tetragonal Y5AuGa4 [P4/mmm]
functional: r²SCAN
plasma frequency: 3.26 eV
√⟨v_F²⟩: 4.68 ×10⁵ m/s
resistivity–mean free path product (ρλ): 24.2 ×10⁻¹⁶ Ω m²
minimum plasma frequency: 2.15 eV
highest plasma frequency ωp in any direction: 3.69 eV
resistivity–mean free path product along the best axis: 18.8 ×10⁻¹⁶ Ω m²